* Mg3TeSeS [Cc]: r²SCAN cell volume 652.6 Å³, number of formula units Z 4
* NaAu2Sn2 [I4/mmm]: r²SCAN cell volume 251.3 Å³, number of formula units Z 2